{"compound": "ordered Sr₀.₂₅Ca₀.₇₅", "space_group": "Pm3̄m", "method": "LDA", "conventional cell volume [Å³]": 158.9, "number of atoms in the cell": 4, "volume per atom [Å³]": 39.73}
{"compound": "Cd₃Hg₂S₂Te₃", "space_group": "R3m", "method": "PBEsol", "conventional cell volume (hexagonal axes) [Å³]": 910.4, "number of formula units Z": 3, "volume per atom [Å³]": 30.35}
{"compound": "YSc₂Au₄Si₄", "space_group": "Immm", "method": "r2SCAN", "conventional cell volume [Å³]": 392.0, "number of atoms in the cell": 22}
{"compound": "PtSnS4", "space_group": "R-3m", "method": "r²SCAN+rVV10", "conventional cell volume (hexagonal axes) [Å³]": 383.4, "number of formula units Z": 3, "volume per atom [Å³]": 21.30}
{"compound": "NaCl-type NpS", "method": "SevenNet-l3i5 (machine-learned potential)", "conventional cell volume (8 atoms) [Å³]": 168.8, "volume per atom [Å³]": 21.10}
{"compound": "ThCr2Si2", "space_group": "I4/mmm", "method": "PET-OMat-S (machine-learned potential)", "conventional cell volume [Å³]": 172.0, "number of atoms in the cell": 10}
{"compound": "Sr3Ca3SnSi2", "space_group": "P-62c", "method": "r2SCAN", "conventional cell volume [Å³]": 576.2, "number of formula units Z": 2}
{"compound": "In₅AlAs₆", "space_group": "P3m1", "method": "PBE", "conventional cell volume (Z = 1) [Å³]": 342.6, "volume per atom [Å³]": 28.55}
{"compound": "Be2SSe", "space_group": "I-42d", "method": "PET-OMat-S (machine-learned potential)", "conventional cell volume [Å³]": 253.9, "number of formula units Z": 4, "volume per atom [Å³]": 15.87}
{"compound": "WPtPd", "space_group": "Imm2", "method": "EAM (force field)", "conventional cell volume [Å³]": 96.41, "number of atoms in the cell": 6}
{"compound": "CrB-type CaSi", "space_group": "Cmcm", "method": "PBE+D3(BJ)", "conventional cell volume [Å³]": 181.8, "number of formula units Z": 4}
{"compound": "Ba2Ag", "space_group": "P-3m1", "method": "r2SCAN", "conventional cell volume (3 atoms) [Å³]": 158.1, "volume per atom [Å³]": 52.69}
{"compound": "Na₃Ag₃Zn₂NiO₆", "space_group": "P31m", "method": "PBEsol", "conventional cell volume [Å³]": 196.7, "number of atoms in the cell": 15, "volume per atom [Å³]": 13.12}
{"compound": "SrPbSe₂", "space_group": "R3̄m", "method": "r2SCAN", "conventional cell volume (hexagonal axes, 12 atoms) [Å³]": 364.7}
{"compound": "vuagnatite (CaAlSiO₄(OH))", "method": "r2SCAN", "conventional cell volume (36 atoms) [Å³]": 341.3}
{"compound": "body-centered cubic Ti", "method": "EAM (force field)", "conventional cell volume [Å³]": 35.67, "number of atoms in the cell": 2}
{"compound": "BiCo₂O₆", "space_group": "P3̄1m", "method": "r2SCAN", "conventional cell volume [Å³]": 94.50, "number of atoms in the cell": 9}
{"compound": "LaAu4In3", "space_group": "P4/mmm", "method": "PET-OMAD-S (machine-learned potential)", "conventional cell volume (Z = 1) [Å³]": 185.5}
{"compound": "SnO₂", "space_group": "P6₂22", "method": "AM05", "conventional cell volume (9 atoms) [Å³]": 204.9, "volume per atom [Å³]": 22.77}
{"compound": "InSc₃O₆", "space_group": "R3̄", "method": "PET-MAD-S 1.6 (machine-learned potential)", "conventional cell volume (hexagonal axes) [Å³]": 378.4, "number of formula units Z": 3}
{"compound": "ordered YAs₀.₅Sb₀.₅", "space_group": "P3̄m1", "method": "PET-MAD-S 1.6 (machine-learned potential)", "conventional cell volume (16 atoms) [Å³]": 442.5, "volume per atom [Å³]": 27.66}
{"compound": "KInI₃", "space_group": "R3̄", "method": "LDA", "conventional cell volume (hexagonal axes, Z = 6) [Å³]": 1211}
{"compound": "Na₂MgB₄N₄H₂₀", "space_group": "I4₁/a", "method": "r2SCAN", "conventional cell volume [Å³]": 1079, "number of formula units Z": 4, "volume per atom [Å³]": 8.700}
{"compound": "Cu2AlGaS4", "space_group": "I-4", "method": "LDA", "conventional cell volume [Å³]": 283.7, "number of formula units Z": 2}
{"compound": "Na₂CoF₆", "space_group": "P4₂/mnm", "method": "r²SCAN+U", "conventional cell volume [Å³]": 230.0, "number of atoms in the cell": 18}
{"compound": "RhSeI", "space_group": "P2₁/m", "method": "r²SCAN+rVV10", "conventional cell volume [Å³]": 154.1, "number of atoms in the cell": 6}
{"compound": "zero-dimensional perovskite Cs₄PbBr₆", "space_group": "R3̄c", "method": "revPBE+D3", "conventional cell volume (hexagonal axes) [Å³]": 2925, "number of atoms in the cell": 66}
{"compound": "Hf3Zr3As3PN2", "space_group": "Cm", "method": "PBEsol", "conventional cell volume (Z = 2) [Å³]": 391.3}
{"compound": "PbCd₃S₄", "space_group": "Pm", "method": "r2SCAN", "conventional cell volume (8 atoms) [Å³]": 217.7}
{"compound": "BaBeP₂O₇", "space_group": "C2", "method": "r2SCAN", "conventional cell volume (Z = 2) [Å³]": 279.0}
{"compound": "rock salt PbTe", "space_group": "Fm3̄m", "method": "r2SCAN", "conventional cell volume [Å³]": 279.3, "number of formula units Z": 4}
{"compound": "TiNbFe₄", "space_group": "P6₃mc", "method": "PET-OMat-S (machine-learned potential)", "conventional cell volume (Z = 2) [Å³]": 154.9}